Simulation summary

[MACE-MPA-0 (machine-learned potential)] Ba₂CdIn₂O₆ [C2/m]: unit-cell volume = 407.1 Å³, number of formula units Z = 2
[HISS] MgRuIrSn [Imm2]: unit cell volume = 121.5 Å³, number of formula units Z = 2